Calculated properties

PtAu8 in I4/mmm, #139 was studied in DFT-r2SCAN, where its C11 equals 212 GPa, its C12 equals 138 GPa, its C13 equals 153 GPa, its C33 equals 186 GPa, its C44 equals 36.5 GPa and its C66 equals 14.8 GPa. Ca3IrIn in Fmmm was studied in DFT-r2SCAN, where its C44 equals 20.7 GPa, its C55 equals 9.7 GPa and its C66 equals 6.3 GPa. Within DFT-r2SCAN, Mg3ZnO4 in Cmmm, #65 is found to have a C44 of 140 GPa, a C55 of 84.1 GPa and a C66 of 139 GPa. Within r²SCAN+U, Cr4O3F9 in P1 is found to have a C11 of 111 GPa, a C12 of 13.4 GPa, a C13 of 9.1 GPa, a C22 of 162 GPa, a C23 of 51.0 GPa and a C33 of 91.8 GPa. Ti12SnSb3 in Pmmm, #47 was studied in DFT-r2SCAN, where its C11 equals 220 GPa, its C12 equals 71.2 GPa, its C13 equals 67.9 GPa, its C22 equals 219 GPa, its C23 equals 65.8 GPa and its C33 equals 223 GPa. HfFe6Ga6 in Immm was studied in DFT-r2SCAN, where its C44 equals 53.7 GPa, its C55 equals 89.3 GPa and its C66 equals 61.5 GPa. V2IrSi2 in P4/mbm, #127 was studied in DFT-r2SCAN, where its C11 equals 403 GPa, its C12 equals 142 GPa, its C13 equals 84.0 GPa, its C33 equals 272 GPa, its C44 equals 118 GPa and its C66 equals 137 GPa. RhV2Se4 in C2/m, #12 was studied in DFT-r2SCAN, where its C46 equals 4.9 GPa. Within DFT-r2SCAN, Bi2Ga4O9 in Pbam is found to have a C11 of 144 GPa, a C12 of 77.5 GPa, a C13 of 60.4 GPa, a C22 of 164 GPa, a C23 of 70.2 GPa and a C33 of 221 GPa. Within DFT-r2SCAN, Ca2AlTaO6 in P21/c is found to have a C11 of 335 GPa, a C12 of 119 GPa, a C13 of 123 GPa, a C22 of 332 GPa, a C23 of 122 GPa and a C33 of 333 GPa. Within DFT-r2SCAN, Na2B2Se7 in C2/c is found to have a C46 of -2.4 GPa. Within r²SCAN+rVV10, C16H20FeN14S2 in P-1, #2 is found to have a C11 of 20.9 GPa, a C12 of 12.9 GPa, a C13 of 15.1 GPa, a C22 of 24.7 GPa, a C23 of 17.7 GPa and a C33 of 41.2 GPa. Mg4Ag2Ga in R-3m, #166 was studied in DFT-r2SCAN, where its C11 equals 91.3 GPa, its C12 equals 44.8 GPa, its C13 equals 31.8 GPa, its C33 equals 82.7 GPa, its C44 equals 19.2 GPa and its C14 equals -12.6 GPa. Zr2Ni3Pt3 in Pmmm, #47 was studied in DFT-r2SCAN, where its C11 equals 299 GPa, its C12 equals 161 GPa, its C13 equals 164 GPa, its C22 equals 329 GPa, its C23 equals 158 GPa and its C33 equals 320 GPa. TiTa2Nb2B6 in Cmmm was studied in DFT-r2SCAN, where its C44 equals 241 GPa, its C55 equals 263 GPa and its C66 equals 223 GPa. AuSn4Sb5 in I4/mmm, #139 was studied in r²SCAN+rVV10, where its C11 equals 96.6 GPa, its C12 equals 71.8 GPa, its C13 equals 23.6 GPa, its C33 equals 152 GPa, its C44 equals 15.9 GPa and its C66 equals 58.0 GPa. Hg(NO3)(OH) in P21/c, #14 was studied in r²SCAN+rVV10 (remark: elastically unstable), where its C46 equals 0.2 GPa. Within DFT-r2SCAN, Zn8TeSe7 in F-43m, #216 is found to have a C11 of 86.9 GPa, a C12 of 50.4 GPa and a C44 of 40.1 GPa. MoNiPt6 in P4/mmm, #123 was studied in DFT-r2SCAN, where its C11 equals 362 GPa, its C12 equals 208 GPa, its C13 equals 209 GPa, its C33 equals 338 GPa, its C44 equals 123 GPa and its C66 equals 122 GPa. Within DFT-r2SCAN, ScZr3Co8 in R3m, #160 is found to have a C11 of 272 GPa, a C12 of 109 GPa, a C13 of 96.2 GPa, a C33 of 283 GPa, a C44 of 66.0 GPa and a C14 of -19.3 GPa. Within DFT-r2SCAN, WMnP in Pnma, #62 is found to have a C11 of 391 GPa, a C12 of 220 GPa, a C13 of 116 GPa, a C22 of 325 GPa, a C23 of 135 GPa and a C33 of 357 GPa. Within DFT-r2SCAN, MgAgAu4 in C2/m, #12 is found to have a C11 of 174 GPa, a C12 of 112 GPa, a C13 of 93.3 GPa, a C22 of 168 GPa, a C23 of 103 GPa and a C33 of 171 GPa. LaFeP in P4/nmm was studied in r²SCAN+rVV10, where its C11 equals 153 GPa, its C12 equals 11.9 GPa, its C13 equals 24.7 GPa, its C33 equals 39.0 GPa, its C44 equals 24.9 GPa and its C66 equals 99.8 GPa. CaCuScTe3 in Cmcm, #63 was studied in r²SCAN+rVV10, where its C11 equals 105 GPa, its C12 equals 33.3 GPa, its C13 equals 21.8 GPa, its C22 equals 78.8 GPa, its C23 equals 29.2 GPa and its C33 equals 84.7 GPa. Within DFT-r2SCAN, FePd3 in I4/mmm, #139 is found to have a C11 of 234 GPa, a C12 of 163 GPa, a C13 of 158 GPa, a C33 of 247 GPa, a C44 of 97.7 GPa and a C66 of 97.7 GPa. Within DFT-r2SCAN, HfCoIrZn in F-43m, #216 is found to have a C11 of 228 GPa, a C12 of 156 GPa and a C44 of 94.4 GPa. Within r²SCAN+rVV10, C20H44Li2N4 in P-1 is found to have a C11 of 17.2 GPa, a C12 of 8.7 GPa, a C13 of 8.2 GPa, a C22 of 23.4 GPa, a C23 of 6.0 GPa and a C33 of 17.3 GPa. Ho4PdGa12 in Im-3m was studied in DFT-r2SCAN, where its C11 equals 167 GPa, its C12 equals 50.2 GPa and its C44 equals 61.8 GPa. SrAgAuAl2 in Imm2 was studied in DFT-r2SCAN, where its C44 equals 32.4 GPa, its C55 equals 17.3 GPa and its C66 equals 15.8 GPa. KVO2(SO4) in P212121, #19 was studied in DFT-r2SCAN, where its C11 equals 54.2 GPa, its C12 equals 12.9 GPa, its C13 equals 27.7 GPa, its C22 equals 36.0 GPa, its C23 equals 25.6 GPa and its C33 equals 57.9 GPa. Within r²SCAN+rVV10, Rb2Cr2US6 in C2/m, #12 is found to have a C44 of 16.4 GPa, a C55 of 18.0 GPa, a C66 of 29.9 GPa, a C15 of -6.4 GPa, a C25 of 10.8 GPa and a C35 of 0.9 GPa. Ba2ZnSi2S7 in C2/c, #15 was studied in r²SCAN+rVV10, where its C44 equals 19.0 GPa, its C55 equals 20.7 GPa, its C66 equals 13.0 GPa, its C15 equals -4.4 GPa, its C25 equals 1.9 GPa and its C35 equals -6.4 GPa.